DFT results

According to r2SCAN+D4, HgMoO4 [Pmn21] has a unit cell volume of 185.0 Å³, a number of formula units Z of 2 and a volume per atom of 15.42 Å³. At the MACE-MPA-0 (machine-learned potential) level, Al₄PAs₃ [Pc] shows a cell volume V of 362.6 Å³ and a number of formula units Z of 2. At the r2SCAN+SOC level, ordered CaMg₀.₇₅Cd₀.₂₅ [Im3̄m] shows a unit cell volume (16 atoms) of 484.6 Å³. According to PBEsol, CdInAlO4 [R3m] has a unit cell volume (hexagonal axes) of 256.3 Å³ and a number of atoms in the cell of 21.